Calculated properties

| Crystal | Symmetry | Method | Remark | Result |
|---|---|---|---|---|
| Li4TlInBi2 | P4/mmm | DFT-r2SCAN | - | energy above the ground-state hull 30 meV atom⁻¹; E$_{coh}$ 2.33 eV per atom; D(E$_F$) 0.03 per eV per atom; bare Sommerfeld coefficient 0.48 mJ/(mol K²); mass density 7.06 g/cm³; SOC-corrected formation energy -0.392 eV per atom |
| HfZr$_2$InC | P4/mmm | DFT-r2SCAN | - | energy above the ground-state hull 69 meV atom⁻¹; E$_{coh}$ 6.16 eV per atom; D(E$_F$) 0.46 per eV per atom; bare Sommerfeld coefficient 5.45 mJ/(mol K²); mass density 8.63 g/cm³; SOC-corrected formation energy -0.615 eV per atom |
| Sc2HfN2 | R-3m | DFT-r2SCAN | - | energy above the ground-state hull 81 meV atom⁻¹; E$_{coh}$ 6.48 eV per atom; D(E$_F$) 0.37 per eV per atom; bare Sommerfeld coefficient 4.35 mJ/(mol K²); mass density 6.95 g/cm³; SOC-corrected formation energy -1.676 eV per atom |
| L12 VPd$_3$ | - | PBEsol+DMFT | not the ground state | electronic specific heat coefficient C$_{el}$/T 73.40 mJ/(mol K²) |
| LaPd2Si3 | I4/mmm | DFT-r2SCAN | - | energy above the ground-state hull 99 meV atom⁻¹; E$_{coh}$ 5.07 eV per atom; D(E$_F$) 0.47 per eV per atom; bare Sommerfeld coefficient 6.66 mJ/(mol K²); mass density 6.56 g/cm³ |
| Cr$_2$Ru | Fd-3m | PBEsol+DMFT | - | electronic specific heat coefficient C$_{el}$/T 6.375 mJ/(mol K²) |
| IrSb$_2$ | Pa-3 | r2SCAN, harmonic | - | ratio of the frequencies just above and just below the lowest phonon gap in r2SCAN (1 for a gapless spectrum) 1; phonon zero-point energy computed with the r2SCAN functional 23.1 meV atom⁻¹; r2SCAN phonon entropy S$_{ph}$(298 K) 119.4 J/(mol K) |
| Mn$_2$Rh$_3$Zn | Cmmm | DFT-r2SCAN | - | energy above the ground-state hull 5 meV atom⁻¹; E$_{coh}$ 4.48 eV per atom; D(E$_F$) 0.61 per eV per atom; bare Sommerfeld coefficient 8.64 mJ/(mol K²); mass density 9.78 g/cm³ |